Calculations on monoclinic Rb2TiPoSe2 in C2/m, No. 12 with r²SCAN+rVV10 yield a nearest neighbours (Ti–Se) of 2.33 Å, a nearest neighbours (Ti–Po) of 2.64 Å and a nearest neighbours (Rb–Se) of 3.36 Å.